DFT results

* Ag3SO4F (space group P-43m): r²SCAN electron density of states mass 0.43 m_e, effective density of conduction states at 300 K 7.2e+18 per cm³, hole mass 1.6 m_e, hole density of states mass 3.1 m_e, effective density of valence states at 300 K 1.4e+20 per cm³, distance to the next valence band 0.12 eV
* LiNaGeF6 (space group P312): r²SCAN electron density of states mass 0.70 m_e, effective density of conduction states at 300 K 1.5e+19 per cm³, distance to the next conduction band 4.51 eV, hole mass 32 m_e, hole density of states mass 36 m_e, effective density of valence states at 300 K 5.4e+21 per cm³
* C17H8F3N5 (space group P-1): r2SCAN+rVV10 electron density of states mass 7.2 m_e, effective density of conduction states at 300 K 4.9e+20 per cm³, distance to the next conduction band 0.10 eV, hole mass 6.5 m_e, hole density of states mass 5.0 m_e, effective density of valence states at 300 K 2.8e+20 per cm³
* Mg7Mn5O12 (space group P3m1): r2SCAN+U electron density of states mass 0.55 m_e, effective density of conduction states at 300 K 1e+19 per cm³, distance to the next conduction band of its spin 0.36 eV, hole mass 7.2 m_e, hole density of states mass 7.9 m_e, effective density of valence states at 300 K 5.5e+20 per cm³